Simulation summary

When the lanthanum yttrium copper oxide La2YCuO5 (Cm, monoclinic) is calculated with r²SCAN, the unit-cell volume is 889.9 Å³ and the number of atoms in the cell is 54. When YPdAu intermetallic (I4mm, tetragonal) is calculated with r²SCAN, the unit cell volume (6 atoms) is 120.1 Å³ and the volume per atom is 20.02 Å³. We ran PBEsol+D3 on ClISe (P1, triclinic) and found that its volume of the unit cell (6 atoms) is 203.0 Å³. When CaHfIr2Al intermetallic (I-4m2, tetragonal) is calculated with PET-OMat-S (machine-learned potential), the conventional cell volume (10 atoms) is 202.8 Å³ and the volume per atom is 20.28 Å³. When the strontium gold tin silicide SrAuSn2Si (I4mm, tetragonal) is calculated with optB86b-vdW, the unit cell volume is 246.3 Å³ and the number of atoms in the cell is 10. When Ca3MoO6 (P21/c) is calculated with r2SCAN+rVV10, the cell volume is 253.0 Å³ and the number of formula units Z is 2. We ran MACE-MPA-0 (machine-learned potential) on CrMoO6 (P4/mmm) and found that its conventional cell volume (Z = 1) is 107.8 Å³ and its volume per atom is 13.47 Å³. We ran PET-MAD-S 1.6 (machine-learned potential) on the scandium platinum boride ScPt3B (Pm-3m, cubic) and found that its volume of the conventional unit cell (5 atoms) is 75.94 Å³. We ran GGA-PBE on the vanadium nickel silicide VNiSi4 (R-3m, rhombohedral) and found that its unit cell volume (hexagonal axes) is 258.0 Å³ and its number of formula units Z is 3. We ran r2SCAN+U on the calcium chromium oxide CaCrO3 (Pnma, orthorhombic) and found that its volume of the unit cell (20 atoms) is 209.6 Å³. When Ga5Al2 intermetallic (C2/c, monoclinic) is calculated with r²SCAN, the unit cell volume is 501.2 Å³ and the number of atoms in the cell is 28. When C18H10Cr2O6 (P21/c) is calculated with r2SCAN+rVV10, the unit cell volume (72 atoms) is 762.5 Å³.